Computed values

PtRh3 (space group Pm-3m)
functional: rev-vdW-DF2
unit cell volume (Z = 1): 57.35 Å³

Cu2CaO3 (space group Cmmm)
functional: DFT-PBEsol
cell volume (12 atoms): 141.1 Å³
volume per atom: 11.76 Å³

AlGaAsSb (space group P3m1)
functional: DFT-PBEsol
unit cell volume: 309.7 Å³
number of formula units Z: 3

SnSrBaGe (space group Amm2)
functional: DFT-r2SCAN
unit cell volume: 274.8 Å³
number of formula units Z: 2

Ta7B2 (space group C2/m)
functional: DFT-r2SCAN
conventional cell volume (Z = 2): 278.1 Å³
volume per atom: 15.45 Å³

ZnMg3Se4 (space group P4/mmm)
functional: LAK
unit-cell volume: 164.0 Å³
number of formula units Z: 1

Hg4S3Te (space group Amm2)
functional: r²SCAN+D3(BJ)-ATM
unit-cell volume: 447.1 Å³
number of formula units Z: 2
volume per atom: 27.94 Å³

NbSiC2 (space group Pmc2_1)
functional: DFT-r2SCAN
unit cell volume (8 atoms): 94.54 Å³

Rh2CaGeP (space group I4mm)
functional: DFT-HSE06
cell volume V: 165.6 Å³
number of formula units Z: 2
volume per atom: 16.56 Å³

PtGeSe (space group Pca2_1)
functional: DFT-PBEsol
unit cell volume: 217.9 Å³
number of formula units Z: 4

MnCoPd2Ni8 (space group I4mm)
functional: MACE-MPA-0 (machine-learned potential)
unit-cell volume: 286.4 Å³
number of atoms in the cell: 24

Ga4PtPd2Ba (space group R-3m)
functional: DFT-r2SCAN
volume of the conventional unit cell (hexagonal axes): 472.3 Å³
number of atoms in the cell: 24

Sn2TeSe (space group P2_1)
functional: r²SCAN+rVV10
cell volume V: 716.9 Å³
number of formula units Z: 6

VO2 (space group Pmc2_1)
functional: PET-OMat-S (machine-learned potential)
remark: not the ground state
cell volume (12 atoms): 136.1 Å³

NiAuZn4 (space group C2/m)
functional: DFT-r2SCAN
volume of the conventional unit cell: 164.5 Å³
number of formula units Z: 2
volume per atom: 13.71 Å³

ScYN2 (space group P4/mmm)
functional: MACE-MPA-0 (machine-learned potential)
unit cell volume: 53.15 Å³
number of atoms in the cell: 4
volume per atom: 13.29 Å³

TaPb2FeO6 (space group I4/m)
functional: MACE-MPA-0 (machine-learned potential)
remark: not the ground state
conventional cell volume: 265.7 Å³
number of atoms in the cell: 20

IrPtO4 (space group P2/m)
functional: DFT-r2SCAN
unit cell volume: 64.32 Å³
number of formula units Z: 1

In4Li5 (space group P-3m1)
functional: DFT-r2SCAN
unit cell volume: 173.7 Å³
number of atoms in the cell: 9

LiBH3 (space group C2/c)
functional: DFT-r2SCAN
unit cell volume (Z = 8): 292.4 Å³
volume per atom: 7.310 Å³

AgPt2Mg3 (space group P4/mmm)
functional: DFT-PBEsol
unit-cell volume (Z = 1): 96.84 Å³
volume per atom: 16.14 Å³

CuLiO2 (space group I4_1/amd)
functional: r²SCAN+U+rVV10
unit cell volume (Z = 8): 286.4 Å³

Zr5HfN6 (space group P4/mmm)
functional: DFT (LDA)
unit cell volume (Z = 1): 138.5 Å³
volume per atom: 11.54 Å³

ilmenite-type ZnSiO3 (space group R-3)
functional: r²SCAN+rVV10
cell volume V (hexagonal axes, Z = 6): 266.9 Å³
volume per atom: 8.895 Å³

Zn7SnS8H8Cl8 (space group P1)
functional: DFT-r2SCAN
unit cell volume: 673.3 Å³
number of atoms in the cell: 32
volume per atom: 21.04 Å³

VSbRh6 (space group P4/mmm)
functional: PET-OMAD-S (machine-learned potential)
cell volume (8 atoms): 112.3 Å³

TiZnTeO6 (space group P312)
functional: DFT-r2SCAN
unit-cell volume (Z = 1): 100.1 Å³

WNiPbSrO6 (space group F-43m)
functional: DFT-PBEsol
volume of the conventional unit cell: 487.7 Å³
number of atoms in the cell: 40

SrCaCdGa (space group F-43m)
functional: DFT (LDA)
unit-cell volume: 418.6 Å³
number of atoms in the cell: 16

Ba2AlO3Cl (space group P4/nmm)
functional: BEEF-vdW
unit cell volume (Z = 2): 252.7 Å³

YKS2 (space group R-3m)
functional: DFT-PBEsol
volume of the unit cell (hexagonal axes, 12 atoms): 299.5 Å³

WNb2Si6 (space group C222)
functional: r²SCAN+SOC
volume of the unit cell (18 atoms): 254.2 Å³
volume per atom: 14.12 Å³